Task: estimate the r²SCAN+rVV10 with HSE06 band edges result for a La-on-Hg substitution in ordered Mg0.25Hg0.25Cd0.5Se (I-42m, tetragonal) (in the growth that favours it most).
Answer: formation energy with the Fermi level at midgap 1.08 eV

Q: What does vdW-DF2 give for Co3Al (Pm-3m, cubic) (spins 120° order)?
A: The net spin moment is 0.00 μ_B/atom.

Task: estimate the r²SCAN + spin-orbit coupling result for electrons in CdC10N2H8I2 (Cmmm).
Answer: thermopower at 600 K for a doping level of 1e+18 cm⁻³ -718 μV/K, thermopower at 600 K for a doping level of 1e+19 cm⁻³ -520 μV/K, thermopower at 600 K for a doping level of 1e+20 cm⁻³ -322 μV/K and thermopower at 600 K for a doping level of 1e+21 cm⁻³ -123 μV/K

Task: estimate the r2SCAN result for BaBON (P2_1/c, monoclinic).
Answer: elastic stiffness constant C46 -6.1 GPa

Task: estimate the r²SCAN+rVV10 result for a fcc Ag(100)/rock-salt KH(100) stack (remark: this method failed a lab check: work of separation).
Answer: work of separation 0.558 J m⁻²

Q: What does PBEsol+SOC give for the (010) surface plane of FeYbGe (C2/m, monoclinic) (4.1 Å film) (remark: 4f moments left out)?
A: The density of states within about 0.2 eV of the Fermi energy is 1.187 states/eV per atom, the maximum local spin moment is 1.759 Bohr magnetons and the max. abs. orbital moment on a single atom is 0.076 Bohr magnetons.

Task: estimate the r²SCAN+rVV10 result for Na2SO4·8H2O (P-1).
Answer: elastic stiffness constant C24 1.6 GPa, elastic stiffness constant C25 0.9 GPa, elastic stiffness constant C26 0.4 GPa, elastic stiffness constant C34 -0.6 GPa, elastic stiffness constant C35 1.5 GPa and elastic stiffness constant C36 -0.9 GPa

Q: What does r2SCAN give for SnGa2Pt9 (P4/mmm, tetragonal)?
A: The computed band-gap energy is 0.00 eV.

Task: estimate the HSE06 result for PtCuNaO4 (Imma, orthorhombic).
Answer: computed direct band gap 2.07 eV and computed energy gap including spin-orbit interaction 2.01 eV

Task: estimate the r2SCAN result for the 99Ru Mössbauer spectrum of RuO2 (P2_1/c, monoclinic).
Answer: isomer shift (IS) at the Ru site relative to Ru metal -0.26 mm/s, ruthenium nuclear quadrupole coupling e²Qq 0.81 mm/s, Ru-site V_zz 10.5 ×10²¹ V/m² and ruthenium electric field gradient (EFG) asymmetry parameter 0.86

Task: estimate the r2SCAN result for Mg on Si's site next to P on Si's site in α-quartz SiO2 (P3221) (remark: the host may rearrange around Mg_Si–P_Si(+2); the host may rearrange around Mg_Si–P_Si(+1)).
Answer: E(+/2+) - E_VBM -0.54 eV

Task: estimate the r2SCAN result for Zr3RhN (Cmcm).
Answer: Zr 4d orbital occupancy per atom 2.8, Zr 4d-band center vs. E_F (occupied states) -2.30 eV, Rh 4d orbital occupancy per atom 8.3, Rh 4d-band center vs. E_F (occupied states) -3.01 eV, N 2p orbital occupancy per atom 4.1 and N 2p-band center vs. E_F (occupied states) -4.81 eV

Q: What does r2SCAN give for ZnSb2O4 (P42/mbc)?
A: The K_0 is 54 GPa.

Q: What does r2SCAN give for Am2PbO2 (I4/mmm, tetragonal)?
A: The unscreened Drude ħω_p is 3.72 eV, the smallest principal Drude plasma energy ħω_p is 0.61 eV, the plasmonic quality factor −ε_1/ε_2 at 633 nm is 1.2, the total solar absorptance of an opaque surface is 45 % and the mean imaginary part of the interband dielectric function from 800 to 2500 nm is 24.

Task: estimate the PET-OMAD-S (machine-learned potential) result for HfVGe (P4/nmm).
Answer: E_f -0.67 eV per atom

Q: What does r²SCAN with HSE06 band edges give for a-ZrO2 with a Ta3Ca overlayer (remark: a learned potential made the glass; doubtful)?
A: The E_F − E_v at the interface is 4.319 eV.

Task: estimate the r2SCAN result for GaRuCoY2 (Imm2, orthorhombic) (remark: metallic, and in good metals electrons carry most of the heat).
Answer: Pugh's ratio B/G 3.08, longitudinal wave velocity 4.45 km s⁻¹, transverse acoustic velocity 2.12 km s⁻¹, average speed of sound 2.38 km s⁻¹, Debye temperature (Θ_D) 264 K and minimal lattice thermal conductivity (k_min) 0.67 W m-1 K-1

Task: estimate the r²SCAN+U+rVV10 result for MoTlLiCl6 (C2, monoclinic).
Answer: unsigned on-site spin magnetic moment (Mo, w/ SOC) 1.45 Bohr magnetons and total spin magnetic moment with spin-orbit coupling 2.00 μB per formula unit

Q: What does r²SCAN and r²SCAN+rVV10 give for Tl2ZrSe3 (P21/m)?
A: The static dielectric constant is 28.3.

Task: estimate the r²SCAN+rVV10 result for monolayer ZrS2 on Sb(01-12).
Answer: unrelaxed separation energy per unit area 0.367 J m⁻², interfacial spacing 3.32 Å and contact work function 4.41 eV

Task: estimate the HSEsol result for Mg3ZnO4 (C2/m) (-0.75% biaxial strain in the (100) plane).
Answer: computed E_g^dir 5.610 eV

Task: estimate the r²SCAN+DMFT at 600 K with J = 1.04 eV and a fixed double counting result for Fe3MoSc2 (P6_3/mmc, hexagonal) (j: 1.04, double counting: fixed, bands: r2scan, kelvin: 600).
Answer: magnetic-ion PDOS normalized to the total DOS at the poorer DMFT gap edge (0 when the gap is absent or determined by a wide band) 0.00 %

Task: estimate the derived from AMSET without the carriers' screening of phonons (r²SCAN's bands fitted to HSE06's, with spin-orbit coupling), and from the phonons' Boltzmann equation (r²SCAN+rVV10) result for Ba3Sn2P4 (P21/c).
Answer: maximum p-type thermoelectric figure of merit at 600 K (κ_L scaled from 300 K) 0.121

Task: estimate the r2SCAN result for PdY5S4 (C2/m, monoclinic).
Answer: orbital-resolved DOS at E_F for Y 4d (eV⁻¹ per Y atom) 0.68, orbital-resolved DOS at E_F for Pd 4d (eV⁻¹ per Pd atom) 0.098 and orbital-resolved DOS at E_F for S 3p (eV⁻¹ per S atom) 0.072